Simulation summary

At the PET-OMat-S (machine-learned potential) level, wurtzite indium(III) nitride shows a cell volume V (Z = 2) of 64.35 Å³. According to PBE, rock-salt cadmium selenide has a cell volume V (8 atoms) of 189.9 Å³ and a volume per atom of 23.74 Å³. According to r2SCAN, SrYbRh4 [F-43m] has a unit cell volume of 434.9 Å³ and a number of formula units Z of 4. According to PBEsol, Mg2Se5SnZn2 [I4mm, no. 107] has a volume of the unit cell of 418.5 Å³ and a number of formula units Z of 2. At the PET-OMat-S (machine-learned potential) level, ordered Cd0.5Hg0.5Se [P3m1, no. 156] shows a conventional cell volume (4 atoms) of 121.5 Å³ and a volume per atom of 30.38 Å³. According to PBE, TiO2 [P42/nmc] has a unit cell volume of 61.21 Å³ and a number of formula units Z of 2. At the MACE-MPA-0 (machine-learned potential) level, O7Pb2Y2 [Fd-3m, no. 227] shows a cell volume of 1269 Å³ and a number of formula units Z of 8. At the HSE06 level, Al2Ni6O9 [R-3, no. 148] shows a unit cell volume (hexagonal axes) of 467.2 Å³, a number of atoms in the cell of 51 and a volume per atom of 9.160 Å³. According to r2SCAN, Cd3Mg4S6Se [R3m] has a unit cell volume (hexagonal axes, Z = 3) of 1022 Å³. At the r2SCAN level, PbTi(BO3)2 [R-3] shows a volume of the unit cell (hexagonal axes, Z = 3) of 342.3 Å³. At the r2SCAN level, K2FeTe2 [Ibam] shows a volume of the conventional unit cell (Z = 4) of 702.2 Å³. According to HSE06, Al3Nb2Ru [P63/mmc, no. 194] has a cell volume of 183.7 Å³, a number of formula units Z of 2 and a volume per atom of 15.30 Å³. According to r2SCAN, GeP4SnZn2 [I-4, no. 82] has a unit cell volume of 339.7 Å³, a number of formula units Z of 2 and a volume per atom of 21.23 Å³. At the PBEsol level, Mg4CdZnO6 [Pm] shows a unit cell volume of 183.8 Å³ and a number of atoms in the cell of 12. At the PBE level, NiP [P63/mmc] shows a unit cell volume of 50.36 Å³, a number of formula units Z of 2 and a volume per atom of 12.59 Å³. At the r2SCAN+D3(BJ) level, TiNbIn2 [P4/mmm] shows a unit cell volume (Z = 1) of 75.04 Å³.